Simulation summary

Ag₂GaAlS₄ (space group #82), hole transport; r²SCAN+SOC; absolute Seebeck coefficient S(T = 900 K) at doping level N = 1e+18 cm⁻³: 811 μV K⁻¹; absolute Seebeck coefficient S(T = 900 K) at doping level N = 1e+19 cm⁻³: 613 μV K⁻¹; absolute Seebeck coefficient S(T = 900 K) at doping level N = 1e+20 cm⁻³: 414 μV K⁻¹; absolute Seebeck coefficient S(T = 900 K) at doping level N = 1e+21 cm⁻³: 215 μV K⁻¹
orthorhombic Bi₂MoO₆, free carriers (electrons); HSE06+SOC; absolute Seebeck coefficient S(T = 900 K) at doping level N = 1e+18 cm⁻³: -722 μV K⁻¹; absolute Seebeck coefficient S(T = 900 K) at doping level N = 1e+19 cm⁻³: -524 μV K⁻¹; absolute Seebeck coefficient S(T = 900 K) at doping level N = 1e+20 cm⁻³: -327 μV K⁻¹; absolute Seebeck coefficient S(T = 900 K) at doping level N = 1e+21 cm⁻³: -138 μV K⁻¹
LiAlP₂S₆ (space group #15), hole transport; r²SCAN+SOC; absolute Seebeck coefficient S(T = 900 K) at doping level N = 1e+18 cm⁻³: 773 μV K⁻¹; absolute Seebeck coefficient S(T = 900 K) at doping level N = 1e+19 cm⁻³: 574 μV K⁻¹; absolute Seebeck coefficient S(T = 900 K) at doping level N = 1e+20 cm⁻³: 376 μV K⁻¹; absolute Seebeck coefficient S(T = 900 K) at doping level N = 1e+21 cm⁻³: 184 μV K⁻¹
Cs₂LiY(BH₄)₆ (space group #202), hole transport; r²SCAN+SOC; absolute Seebeck coefficient S(T = 900 K) at doping level N = 1e+18 cm⁻³: 824 μV K⁻¹; absolute Seebeck coefficient S(T = 900 K) at doping level N = 1e+19 cm⁻³: 626 μV K⁻¹; absolute Seebeck coefficient S(T = 900 K) at doping level N = 1e+20 cm⁻³: 428 μV K⁻¹; absolute Seebeck coefficient S(T = 900 K) at doping level N = 1e+21 cm⁻³: 235 μV K⁻¹
ZnSiAsP (space group #9), free carriers (electrons); HSE06+SOC; absolute Seebeck coefficient S(T = 900 K) at doping level N = 1e+18 cm⁻³: -630 μV K⁻¹; absolute Seebeck coefficient S(T = 900 K) at doping level N = 1e+19 cm⁻³: -433 μV K⁻¹; absolute Seebeck coefficient S(T = 900 K) at doping level N = 1e+20 cm⁻³: -246 μV K⁻¹; absolute Seebeck coefficient S(T = 900 K) at doping level N = 1e+21 cm⁻³: -101 μV K⁻¹
BaB₂O₄ (space group #161), free carriers (electrons); HSE06+SOC; absolute Seebeck coefficient S(T = 900 K) at doping level N = 1e+18 cm⁻³: -553 μV K⁻¹; absolute Seebeck coefficient S(T = 900 K) at doping level N = 1e+19 cm⁻³: -356 μV K⁻¹; absolute Seebeck coefficient S(T = 900 K) at doping level N = 1e+20 cm⁻³: -171 μV K⁻¹
BaIn2(P2O7)2 (space group C2/c), electrons; HSE06+SOC; absolute Seebeck coefficient S(T = 900 K) at doping level N = 1e+18 cm⁻³: -548 μV K⁻¹; absolute Seebeck coefficient S(T = 900 K) at doping level N = 1e+19 cm⁻³: -351 μV K⁻¹; absolute Seebeck coefficient S(T = 900 K) at doping level N = 1e+20 cm⁻³: -167 μV K⁻¹
SrCuSbOSe2 (space group P21/m), holes; r²SCAN+SOC (remark: The undoped crystal's own electrons and holes change the coefficient by 10 μV/K or more up to 10¹⁸ per cm³ at 900 K, and the second set's often at heavier doping and lower temperature too. Those values hang on the gap, and on giving electrons and holes the same relaxation time. r2SCAN usually makes a gap too narrow. HSE06 gives these bands a gap of 1.78 eV); absolute Seebeck coefficient S(T = 900 K) at doping level N = 1e+18 cm⁻³: 451 μV K⁻¹; absolute Seebeck coefficient S(T = 900 K) at doping level N = 1e+19 cm⁻³: 596 μV K⁻¹; absolute Seebeck coefficient S(T = 900 K) at doping level N = 1e+20 cm⁻³: 403 μV K⁻¹